compound & symmetry & functional & photon energy at which the direct absorption coefficient reaches 1 μm⁻¹ [eV] & calculated E_onset − E_g [eV] & photon energy at which the direct absorption coefficient reaches 10 μm⁻¹ [eV] & direct optical absorption coefficient α at λ = 589 nm [per μm] & ideal solar cell efficiency for a 0.5 μm thick absorber with direct absorption only [%] \\
\hline
C18H16N2S2 & #14 & r2SCAN+rVV10 shifted to the HSE06 gap & 4.25 & 0.06 & 4.34 & 0.00 & 0.0 \\